PBEsol+DMFT gives Nb2VRh (space group P4/mmm) an electronic heat capacity coefficient of 10.012 mJ/(mol K²).
PBEsol+DMFT gives V3S4Se2 (space group P3m1) an electronic heat capacity coefficient of 45.675 mJ/(mol K²).
PBEsol+DMFT predicts that Mg5Co (space group P4/mmm) has an electronic heat capacity coefficient of 8.472 mJ/(mol K²).
PBEsol+DMFT predicts that Ca2Co3Cu (space group R-3m) (using the Ca2Co3Au cell parameters) has an electronic heat capacity coefficient of 177.72 mJ/(mol K²).
PBEsol+DMFT predicts that 1T-TiSe2 (space group P-3m1) has an electronic heat capacity coefficient of 1.713 mJ/(mol K²).
PBEsol+DMFT predicts that ZrFe6Ge4Si2 (space group P6/mmm) has an electronic heat capacity coefficient of 167.7 mJ/(mol K²).
PBEsol+DMFT gives manganese disulfide (MnS2) (space group Fmm2) an electronic heat capacity coefficient of 21.165 mJ/(mol K²).
PBEsol+DMFT gives Sc3MnAl3Si2 (space group P-62m) (remark: not the ground state) an electronic heat capacity coefficient of 38.709 mJ/(mol K²).
PBEsol+DMFT gives Mn3B4 (space group Immm) ((010) plane strained biaxially by +1%) an electronic heat capacity coefficient of 69.090 mJ/(mol K²).
PBEsol+DMFT predicts that LuCo2In (space group Pmma) has an electronic heat capacity coefficient of 55.64 mJ/(mol K²).
PBEsol+DMFT predicts that IrCoGa2 (space group P4/mmm) has an electronic heat capacity coefficient of 5.948 mJ/(mol K²).
PBEsol+DMFT predicts that NbNiB (space group P-62m) has an electronic heat capacity coefficient of 2.028 mJ/(mol K²).
PBEsol+DMFT gives C54 TiSi2 (space group Fddd) an electronic heat capacity coefficient of 2.892 mJ/(mol K²). When TiSi2 (Fddd) is measured, the Sommerfeld coefficient is 3.36 mJ/(mol K²) (face-centred orthorhombic, single crystal, low-temperature heat capacity).
PBEsol+DMFT predicts that VFeBi (space group P63/mmc) has an electronic heat capacity coefficient of 27.813 mJ/(mol K²).
PBEsol+DMFT gives Fe2Mn (space group C2/m) an electronic heat capacity coefficient of 25.362 mJ/(mol K²).
PBEsol+DMFT gives Y2CoNi3Si3Ge (space group P-4m2) an electronic heat capacity coefficient of 20.24 mJ/(mol K²).
PBEsol+DMFT predicts that NbPdCu4 (space group F-43m) has an electronic heat capacity coefficient of 12.210 mJ/(mol K²).
PBEsol+DMFT predicts that a (100) slab of ZrTi3N4 (space group I4/mmm) (4.3 Å thick) has an electronic heat capacity coefficient of 7.568 mJ/(mol K²).
PBEsol+DMFT predicts that SrFeRhP2 (space group I-4m2) has an electronic heat capacity coefficient of 6.250 mJ/(mol K²).
PBEsol+DMFT gives V2Se3Te (space group R3m) (using the Mo2Se3Te cell parameters) an electronic heat capacity coefficient of 38.964 mJ/(mol K²).
PBEsol+DMFT predicts that YRu3AlSn (space group P63/mmc) has an electronic heat capacity coefficient of 23.136 mJ/(mol K²).
PBEsol+DMFT predicts that A15 triniobium aluminide (Nb3Al) (under uniaxial strain of -1.5% in the [001] direction) has an electronic heat capacity coefficient of 15.928 mJ/(mol K²). In experiments on unstrained Nb3Al (A15, Pm-3n), the Sommerfeld coefficient is 43.2 mJ/(mol K²).
PBEsol+DMFT gives TaVPt6 (space group Cmmm) an electronic heat capacity coefficient of 17.192 mJ/(mol K²).
PBEsol+DMFT gives a (010) slab of VNiSi (space group Pnma) (7.0 Å thick) an electronic heat capacity coefficient of 17.490 mJ/(mol K²).
PBEsol+DMFT gives the (100) surface of CoPtCu (space group I4mm) (5.3 Å film) an electronic heat capacity coefficient of 89.46 mJ/(mol K²).
PBEsol+DMFT predicts that a (100) slab of IrCo2Pt (space group P4/nmm) (3.7 Å thick) has an electronic heat capacity coefficient of 71.96 mJ/(mol K²).
PBEsol+DMFT predicts that Ti3CuN2 (space group P63/mmc) has an electronic heat capacity coefficient of 12.954 mJ/(mol K²).
PBEsol+DMFT predicts that Co4Cu5 (space group I4/mmm) has an electronic heat capacity coefficient of 173.07 mJ/(mol K²).
PBEsol+DMFT gives a (001) slab of NbNi2 (space group I4/mmm) (7.8 Å thick) an electronic heat capacity coefficient of 10.362 mJ/(mol K²).
PBEsol+DMFT predicts that MnCo (space group Pmma) has an electronic heat capacity coefficient of 7.394 mJ/(mol K²).
PBEsol+DMFT gives MgRuGa (space group Pmmm) an electronic heat capacity coefficient of 4.446 mJ/(mol K²).
PBEsol+DMFT predicts that Y2CoNi4Si3 (space group P-4m2) (at 6 GPa) has an electronic heat capacity coefficient of 37.98 mJ/(mol K²).